Simulation summary

NiCo₇P₄ (No. 6) was studied in r²SCAN, where its average QTAIM charge of Co equals 0.23 e, its average QTAIM charge of Ni equals 0.30 e and its average QTAIM charge of P equals -0.47 e.